crystal; symmetry; theory; result
AuGa2; Fm-3m; revPBE+D3; "isotropic shear modulus 16.5 GPa; isotropic Young's modulus 46.5 GPa; isotropic Poisson's ratio 0.410; elastic constant C11 100 GPa; elastic constant C12 79.3 GPa; elastic constant C13 79.3 GPa"
InB3N2As2; No. 156; PET-MAD-S 1.6 (machine-learned potential); lowest optical phonon at the zone centre (negative if imaginary) 46.73 cm⁻¹